First-principles data

rVV10 gives a Ge2 Rh2 U1(100) slab [P4/nmm, no. 129] (8.3 Å slab) (remark: not the ground state) a workfunction of 4.43 eV.